MoSrN3 (P1), O-for-N substitution, Wyckoff position 1a at (0.06, 0.11, 0.42), chemical potentials set by the host's decomposition phases
functional: r2SCAN with HSE06 band edges
remark: further charges may be stable
formation energy with Fermi level at valence band top (charge +1): -1.01 eV
formation energy with Fermi level at valence band top (charge -1): 1.45 eV

InIrO4 (I41md)
functional: rev-vdW-DF2
volume: 12 Å³ per atom

CrLa2BaO5 (Immm)
functional: r2SCAN+U
quadrupole coupling size (La): 45.2 MHz
highest NQR line (La): 8.95 MHz
field gradient Vzz (Cr): 1.88 ×10²¹ V/m²
field gradient's asymmetry (Cr): 0.65
quadrupole coupling size (Cr): 6.83 MHz
highest NQR line (Cr): 3.65 MHz

VMg4O5 (I4/m)
functional: r2SCAN+DMFT at 600 K
magnetic ions' share of the states at the poorer edge of the gap by DMFT, taken as 0 if there is no gap or a wide band sets it: 0.00 %

NiAl on c-BN(110)
functional: r2SCAN meta-GGA
interface energy: 3.84 J/m²

MoO3-II (P21/m), S-for-O substitution, 2e (0.6, 0.25, 0.18)
functional: HSE06 hybrid DFT
emission width at 300 K (electron capture at charge +4): 0.33 eV

PdCu3K4F12 (Im-3m)
functional: r2SCAN meta-GGA
magnetic moment: 0.1 μB per atom

InSm3S6 (Pnnm), (010) slab, top layer Sm, then S and S
functional: r2SCAN meta-GGA
outer atoms move out from slab middle (Sm): -0.54 Å

Al2S2IBr (Cm), shear strain of +3.6% between the [010] and [100] directions
functional: r2SCAN+D3(BJ)
lowest optical phonon at the zone centre (negative if imaginary): 38.77 cm⁻¹

Na2NiO3 (Fddd)
functional: r2SCAN+U
electron mass (along c): 2.9 m_e
electron mass (along b): 3.7 m_e
electron mass (along a): 4.6 m_e

Au6Pd5Ni (Immm)
functional: r2SCAN meta-GGA
magnetic moment: 0.0 μB per atom

PuBr3-type DyCl3, valence-band holes
functional: HSE06 hybrid DFT
highest power factor over relaxation time (300 K): 8.6 ×10¹⁰ W/(m K² s)
highest power factor over relaxation time (600 K): 21 ×10¹⁰ W/(m K² s)
highest power factor over relaxation time (900 K): 34 ×10¹⁰ W/(m K² s)

PdZnBi2O6 (R3)
functional: r2SCAN+SOC
remark: The undoped crystal's own electrons and holes change the coefficient by 10 μV/K or more up to 10¹⁸ per cm³ at 600 K and up to 10¹⁹ at 900 K, and the second set's often at heavier doping and lower temperature too. Those values, of which some even have their sign reversed, hang on the gap, and on giving electrons and holes the same relaxation time. r2SCAN usually makes a gap too narrow. HSE06 gives these bands a gap of 1.74 eV
undoped Seebeck coefficient (600 K): -543 μV/K
undoped Seebeck coefficient (900 K): -396 μV/K

Mn3Ba2As2O2 (I4/mmm)
functional: r2SCAN meta-GGA
bulk modulus: 64 GPa

ZnAu2Y2 (P4/mbm)
functional: r2SCAN meta-GGA
electrons per atom (filled shells, Y 4d): 2.3
band centre from the Fermi level (filled shells, Y 4d): -2.45 eV
electrons per atom (filled shells, Au 5d): 9.6
band centre from the Fermi level (filled shells, Au 5d): -5.25 eV
electrons per atom (filled shells, Zn 3d): 10
band centre from the Fermi level (filled shells, Zn 3d): -7.10 eV

VCuO2 (R-3m)
functional: r2SCAN+rVV10
density: 5.67 g/cm³
energy above competing phases: 118 meV/atom
cohesive energy: 5.58 eV/atom